Calculated properties

Be3Sb2 (beryllium antimonide) (Ia-3, #206) (no spin) was studied in HSE06+D3, where its cell volume per atom equals 18 A^3/atom. Within DFT-PBEsol, CNb3Ni3 (Fd-3m, #227) is found to have a K0 of 232 GPa. N on the P site (N_P) in NaP15 (P-1, #2) (site 2i at 0.11 0.91 0.35, in the growth that favours it most) was studied in r2SCAN+rVV10 with HSE06 band edges, where its formation energy (EF = Eg/2) equals 0.95 eV. Within DFT-PBEsol, a Co3W(100) slab (I4/mmm, #139) (8.9 Å film) is found to have an electronic density of states near the Fermi level (within about 0.2 eV) of 1.245 states/eV per atom, a near-EF spin polarization of -21.57 % and a maximum local spin moment of 1.283 μ_B. CoS6Ta2 (C2/m, #12) was studied in r2SCAN+rVV10, where its cohesive energy with SOC equals 5.26 eV atom⁻¹. C2HN3 (P63/mcm, #193) was studied in DFT-r2SCAN, where its ε∞ (r2SCAN) equals 3.21. Within DFT-r2SCAN, BaAl3Ge (I4mm) is found to have a shear modulus G of 30.2 GPa, a Young's modulus of 76.6 GPa, a lateral contraction ratio ν of 0.27, a density of 4.19 g/cm^3, a bulk modulus (K) of 54.3 GPa and a universal elastic anisotropy (AU) of 1.6. Sc5Sn2Bi2 (Cmce) was studied in DFT-r2SCAN, where its Fermi-level DOS projected onto Sc 3d orbitals (per eV per Sc atom) equals 0.96, its Fermi-level DOS projected onto Sn 5s orbitals (per eV per Sn atom) equals 0.005, its Fermi-level DOS projected onto Sn 5p orbitals (per eV per Sn atom) equals 0.072, its Fermi-level DOS projected onto Bi 6s orbitals (per eV per Bi atom) equals 0.004 and its Fermi-level DOS projected onto Bi 6p orbitals (per eV per Bi atom) equals 0.041. HgPbSe2 (P-4m2, #115) (+2% biaxial strain in the (110) plane) was studied in mBEEF, where its computed min. direct gap equals 0.950 eV. Within r2SCAN+U, Cr2F8Mo (C2/m, #12) is found to have a K0 of 76 GPa. O16V13 (I-43m, #217) was studied in a learned potential, on slabs that it relaxed and DFT didn't, where its mean surface energy γ of the equilibrium morphology (slabs relaxed by ML force field, not by DFT) equals 1.39 J m⁻², its Wulff area fraction of the main facet family from slabs relaxed with a machine-learning potential but not with DFT equals 79 %, its equilibrium morphology flatness from MLFF-optimised slabs without DFT re-optimisation equals 1, its equilibrium crystal shape (ECS) elongation from MLFF-relaxed slabs without DFT relaxation equals 1 and its Wulff shape sphericity (MLIP-relaxed slabs, no DFT relaxation) equals 0.85. BCo3La (Imma, #74) was studied in DFT-r2SCAN, where its saturation magnetisation μ_0M_s equals 0.58 T and its spin polarization of the density of states at the Fermi level equals -18 %. BrIK4O (I4mm, #107) was studied in MACE-MPA-0 (machine-learned potential), where its cell volume per atom equals 34 A^3/atom. Cr2MgO6 (Amm2, #38) was studied in r2SCAN+U, where its 1D u_rms(Mg) at 298 K equals 0.122 Å, its 1D u_rms(Cr) at 298 K equals 0.121 Å and its 1D u_rms(O) at 298 K equals 0.150 Å. Within DFT-r2SCAN, La2Ag4Al3Sn (P-4m2) is found to have a shear modulus G of 31.6 GPa, a Young's modulus of 83.8 GPa, a lateral contraction ratio ν of 0.33, a density of 6.82 g/cm^3, a bulk modulus (K) of 79.7 GPa and a universal elastic anisotropy (AU) of 0.54. Li6Si2O7 (lithium pyrosilicate) (P-421m, #113) was studied in DFT-r2SCAN, where its high-frequency relative permittivity equals 2.56, its ionic dielectric constant equals 5.07, its refr. index equals 1.60, its n_max − n_min equals 0.007, its reflectivity below the band gap equals 0.053 and its electronic part of the polarisability (αel) equals 11.7 Å³ per formula unit. Br3CsIn2 (Pmc21, #26) was studied in r2SCAN+rVV10, where its main component Vzz of the EFG tensor at Cs equals -2.46 ×10²¹ V/m², its ηQ(Cs) equals 0.74, its unsigned quadrupole coupling constant (QCC) of Cs equals 0.204 MHz and its highest ν_NQR(Cs) equals 0.041 MHz. Within r2SCAN+rVV10, C12H13F3N2O5 (P1, #1) is found to have a bulk modulus (K) of 15.4 GPa. C6H20N2O8P2 (P21/c, #14) was studied in r2SCAN+rVV10, where its computed smallest direct gap equals 6.53 eV. Cu5NiRu2 (C2/m, #12) (at 5 GPa) was studied in DFT-PBEsol, where its electronic density of states near the Fermi level (within about 0.2 eV) equals 0.829 states/eV per atom. the tetragonal Zr3Te(100)/cubic NaCl(100) contact, lattice match 2 was studied in r2SCAN+rVV10 with HSE06 band edges (remark: this method failed a lab check: a barrier's change between two metals on one substrate), where its barrier height ΦBn equals 1.24 eV and its barrier height ΦBp equals 5.45 eV. Within DFT-r2SCAN, Al5Pd6 (Immm, #71) is found to have a ⟨V_Bader⟩(Pd) of 21.8 Å³ and a ⟨V_Bader⟩(Al) of 6.4 Å³. Within DFT-HSE06, BaMoWO6 (P-31c) is found to have a magnetic moment per atom of 0.2 μ_B/atom. Within DFT-r2SCAN, AuBaFS (Cmme, #67) is found to have a dimensionless Fröhlich coupling strength for electrons of 2.20, a polaron binding energy for electrons of 61 meV, a conduction-band polaron mass of 0.97 m0, a Fröhlich electron-phonon coupling parameter for holes of 2.03, a polaron binding energy for holes of 56 meV and a polaron mass for holes of 0.75 m0. a B2O3 gate dielectric on InGaAs2 was studied in r2SCAN with hybrid band edges (remark: a learned potential made the glass; this method failed its lab check), where its conduction-band offset (insulator minus the semiconductor) equals 5.059 eV and its valence-band offset (semiconductor minus the insulator) equals 4.804 eV. Within SevenNet-0 (machine-learned potential), Cu6GaGe (P-6m2, #187) is found to have a lowest q = 0 optical phonon frequency ν_opt (minus sign if imaginary) of 52.27 cm^-1. Within DFT-r2SCAN, Cs2Pa3O8 (C2/m) is found to have a magnetic moment per atom of 0.1 μ_B/atom. Cr2O8Pt (C2/m, #12) was studied in r2SCAN+rVV10, where its energy above the ground-state hull equals 27 meV/atom, its cohesive energy equals 4.70 eV atom⁻¹, its density equals 5.14 g/cm^3 and its formation energy per atom including spin-orbit coupling equals -1.403 eV atom⁻¹. Within DFT-r2SCAN, FeGa2Mg6 (P-62m, #189) is found to have a ⟨V_Bader⟩(Mg) of 7.7 Å³, a ⟨V_Bader⟩(Fe) of 45.6 Å³ and a ⟨V_Bader⟩(Ga) of 39.5 Å³. Within r2SCAN+U+rVV10, CaCl6CsMn (C2, #5) is found to have a magnetic moment per atom of 0.4 μ_B/atom. the cubic InP(100)/orthorhombic PtGeSe(010) heterointerface was studied in r2SCAN+rVV10 with HSE06 band edges, where its valence-band offset (film minus the substrate) equals -0.389 eV and its conduction-band offset (film minus the substrate) equals 0.0954 eV. Within DFT-HSE06, MgS (magnesium sulfide) (F-43m, #216) is found to have a computed smallest direct gap of 4.53 eV, a density of 2.06 g/cm^3 and an E_compound − E_competing phases of 22 meV/atom. In the lab, MgS (cubic, Fm-3m) shows a density of 2.68 g/cm³ (298 K).